Calculations on CsBC3BrF9 (P213) with r²SCAN yield a modulus of rigidity (G) of 3.9 GPa, an E of 10.2 GPa, a Poisson's ratio (μ) of 0.30, a theoretical density of 3.00 g/cm3, a bulk modulus of 8.4 GPa and a universal anisotropic index of 0.12.
Calculations on Ag substituting for Ru in RuIr6Ga (P4/mmm) (1 in 4) with r²SCAN yield an average DOS within approximately ±0.4 eV of the Fermi level of 0.760 states/eV per atom.